{"compound": "barium hexafluoropalladate (BaPdF₆)", "space_group": "Fm3̄m, no. 225", "method": "DFT-LDA", "mean electronic relative permittivity": 2.304, "long-wavelength refractive index (mean over directions)": 1.518, "birefringence (extraordinary less ordinary index)": 0.000}
{"compound": "CaCdZn2Te4", "space_group": "R3m", "method": "r2SCAN meta-GGA", "remark": "doubtful", "mean electronic relative permittivity": 6.744, "long-wavelength refractive index (mean over directions)": 2.597}
{"compound": "HgMgS₂", "space_group": "P3m1, no. 156", "method": "DFT (PBEsol)", "remark": "doubtful", "mean electronic relative permittivity": 6.794, "long-wavelength refractive index (mean over directions)": 2.607}
{"compound": "Ba₄SbI₅", "space_group": "C2/m, no. 12", "method": "r2SCAN meta-GGA", "remark": "doubtful: differences from other cells or methods may come from unequal k-meshes, smearings or other settings", "mean electronic relative permittivity": 3.903}